Ag2Br4Cl in C2/m, No. 12 by r²SCAN+rVV10 => energy above hull 37 meV/atom, cohesive energy 2.23 eV/atom, states at Fermi level 0.26 per eV per atom, unenhanced Sommerfeld coefficient 4.34 mJ/(mol K²), density 4.91 g/cm³
CTe3Y4 in Cmmm, No. 65 by r²SCAN+rVV10 => energy above hull 33 meV/atom, cohesive energy 5.40 eV/atom, states at Fermi level 0.32 per eV per atom, unenhanced Sommerfeld coefficient 6.08 mJ/(mol K²), density 6.00 g/cm³, formation energy with spin-orbit coupling -1.317 eV/atom
MnTeSe in P3m1 by r²SCAN+rVV10 => energy above hull 78 meV/atom, cohesive energy 3.43 eV/atom, states at Fermi level 0.36 per eV per atom, unenhanced Sommerfeld coefficient 2.55 mJ/(mol K²), density 6.18 g/cm³, formation energy with spin-orbit coupling -0.545 eV/atom
Mg2TiTaN4 in P2/m by r2SCAN meta-GGA => energy above hull 37 meV/atom, cohesive energy 5.85 eV/atom, states at Fermi level 0.25 per eV per atom, unenhanced Sommerfeld coefficient 4.72 mJ/(mol K²), density 6.85 g/cm³, formation energy with spin-orbit coupling -1.442 eV/atom